{"formula": "monoclinic MnWSe4", "sg": "P2/c", "xc": "PET-OMat-S (machine-learned potential)", "unit cell volume [Å³]": 232.1, "number of formula units Z": 2}
{"formula": "hexagonal NiIr", "sg": "P6_3/mmc", "xc": "r²SCAN", "unit cell volume [Å³]": 50.96, "number of atoms in the cell": 4, "volume per atom [Å³]": 12.74}
{"formula": "monoclinic Ni3GeO5", "sg": "C2/m", "xc": "r²SCAN+U", "unit cell volume [Å³]": 361.4, "number of atoms in the cell": 36}
{"formula": "tetragonal AgBiCr2O8", "sg": "I-4", "xc": "rVV10+U", "unit cell volume (24 atoms) [Å³]": 309.0, "volume per atom [Å³]": 12.87}
{"formula": "tetragonal MgC2", "sg": "P4_2/mnm", "xc": "r²SCAN", "unit cell volume [Å³]": 76.45, "number of atoms in the cell": 6}
{"formula": "orthorhombic Ca7B2", "sg": "Fmm2", "xc": "r²SCAN", "unit cell volume [Å³]": 4915, "number of atoms in the cell": 144}
{"formula": "trigonal TaNb2C3", "sg": "P-3m1", "xc": "SevenNet-0 (machine-learned potential)", "unit cell volume (Z = 1) [Å³]": 68.29}
{"formula": "monoclinic Tl2PbIn2Cl6", "sg": "C2/m", "xc": "r²SCAN+rVV10", "unit cell volume (22 atoms) [Å³]": 726.7, "volume per atom [Å³]": 33.03}
{"formula": "hexagonal NbTiAlC", "sg": "P6_3mc", "xc": "PBEsol", "unit cell volume (Z = 2) [Å³]": 111.2}
{"formula": "trigonal Ti2Si2N5", "sg": "P-3m1", "xc": "r²SCAN+rVV10", "unit cell volume (Z = 1) [Å³]": 94.59, "volume per atom [Å³]": 10.51}
{"formula": "monoclinic Na2SnSe3", "sg": "P2_1/c", "xc": "r²SCAN+rVV10", "unit cell volume (Z = 4) [Å³]": 655.9}
{"formula": "Nb6FeBi2", "sg": "P-62m", "xc": "r²SCAN+rVV10", "unit cell volume (Z = 1) [Å³]": 170.7, "volume per atom [Å³]": 18.96}
{"formula": "rhombohedral LaCr3", "sg": "R-3m", "xc": "r²SCAN", "unit cell volume (hexagonal axes) [Å³]": 2497, "number of formula units Z": 30, "volume per atom [Å³]": 20.81}
{"formula": "rhombohedral Cd4ZnO5", "sg": "R-3m", "xc": "PBEsol", "unit cell volume (hexagonal axes) [Å³]": 370.5, "number of atoms in the cell": 30}
{"formula": "monoclinic Tl3In3Ga2C6", "sg": "Pm", "xc": "PET-MAD-S 1.6 (machine-learned potential)", "unit cell volume [Å³]": 240.0, "number of atoms in the cell": 14}
{"formula": "Ru4Si3Ge", "sg": "R3", "xc": "r²SCAN", "unit cell volume (hexagonal axes, 24 atoms) [Å³]": 320.2, "volume per atom [Å³]": 13.34}
{"formula": "orthorhombic NaAg3Si2O6", "sg": "Pca2_1", "xc": "r²SCAN+rVV10", "unit cell volume (Z = 4) [Å³]": 626.4}
{"formula": "triclinic Dy5Mo(BO3)6", "sg": "P-1", "xc": "r²SCAN", "unit cell volume [Å³]": 345.6, "number of atoms in the cell": 30}
{"formula": "tetragonal RaPbO3", "sg": "I4/mcm", "xc": "r²SCAN", "unit cell volume [Å³]": 327.2, "number of atoms in the cell": 20}
{"formula": "Rb2SnBr3I3", "sg": "Fmm2", "xc": "PET-MAD-S 1.6 (machine-learned potential)", "unit cell volume (Z = 4) [Å³]": 1406}
{"formula": "tetragonal Ti10Zn8AlGa", "sg": "I4/mmm", "xc": "r²SCAN+SOC", "unit cell volume (40 atoms) [Å³]": 610.8, "volume per atom [Å³]": 15.27}
{"formula": "trigonal NaBaPt2As2", "sg": "P-3m1", "xc": "r²SCAN", "unit cell volume [Å³]": 142.3, "number of formula units Z": 1, "volume per atom [Å³]": 23.72}
{"formula": "trigonal ScGeTe3", "sg": "P-31m", "xc": "HSE06+D3(BJ)", "unit cell volume [Å³]": 288.7, "number of atoms in the cell": 10}
{"formula": "tetragonal CrRh4", "sg": "I4/mmm", "xc": "r²SCAN", "unit cell volume [Å³]": 132.8, "number of formula units Z": 2, "volume per atom [Å³]": 13.28}